Formula, Symmetry, Method, Result
Rb3Sc2CrO6, C2/m, DFT (r2SCAN), conventional cell volume 337.7 Å³; number of formula units Z 2; volume per atom 14.07 Å³
LuRhIn5, P4/mmm, MACE-MPA-0 (machine-learned potential), unit cell volume 161.2 Å³; number of formula units Z 1
tetragonal RhSiTh, I4₁md, DFT (r2SCAN), volume of the conventional unit cell (Z = 4) 250.1 Å³
Hf5Te4Se4, C2/m, MACE-MPA-0 (machine-learned potential), volume of the conventional unit cell (Z = 2) 681.3 Å³; volume per atom 26.20 Å³
hexagonal Ga₂La, P6/mmm, DFT (r2SCAN), cell volume V (3 atoms) 71.75 Å³; volume per atom 23.92 Å³
tetragonal Al₂As₃Ga₂P, P4̄m2, DFT (r2SCAN), unit cell volume 177.6 Å³; number of formula units Z 1
rhombohedral Pd₂₀Sb₇, R3̄, DFT (r2SCAN), unit cell volume (hexagonal axes) 1344 Å³; number of formula units Z 3
tetragonal GeO₈Ti₃, P4̄m2, DFT (r2SCAN), cell volume 134.5 Å³; number of atoms in the cell 12; volume per atom 11.21 Å³
orthorhombic N₃OZr₄, Cmmm, hybrid DFT (HSE06), volume of the conventional unit cell 190.7 Å³; number of atoms in the cell 16
tetragonal SnTe₃, P4/mmm, DFT (LDA), volume of the conventional unit cell (Z = 1) 124.0 Å³
WRuSi4, C2/m, PET-MAD-S 1.6 (machine-learned potential), cell volume V 158.5 Å³; number of atoms in the cell 12
tetragonal GaH₄Th₂, I4/mcm, DFT-PBEsol, unit cell volume 360.2 Å³; number of atoms in the cell 28
tetragonal NaTl₃, I4/mmm, DFT (r2SCAN), unit-cell volume 225.1 Å³; number of atoms in the cell 8
GeSiC2, P-4m2, PET-MAD-S 1.6 (machine-learned potential), volume of the unit cell (4 atoms) 44.50 Å³
hexagonal MgNaP, P6̄2m, DFT (r2SCAN), volume of the unit cell (9 atoms) 177.9 Å³; volume per atom 19.77 Å³
Sr2GeO4, P21/c, rigid-ion Morse (force field), cell volume 435.2 Å³; number of formula units Z 4